First-principles data

DFT-r2SCAN predicts that ScNi4P3 in P4/mmm has a unit cell volume of 99.60 Å³ and a number of formula units Z of 1.

PET-OMAD-S (machine-learned potential) gives TiPd2Ag in Fm-3m a unit cell volume of 244.8 Å³, a number of formula units Z of 4 and a volume per atom of 15.30 Å³.

SCAN gives rock-salt LiCl a unit cell volume (8 atoms) of 133.5 Å³.

TPSS gives HfTeF2 in R3m a unit cell volume (hexagonal axes, 12 atoms) of 195.0 Å³.